| Crystal | Space group | Functional | Mean Bader charge on scandium atoms [e] | Mean Bader charge on zirconium atoms [e] | Mean Bader charge on platinum atoms [e] | Mean Bader charge on gallium atoms [e] |
|---|---|---|---|---|---|---|
| ScZrPt4Ga2 | P-6m2, no. 187 | DFT (r2SCAN) | 1.73 | 1.91 | -1.22 | 0.62 |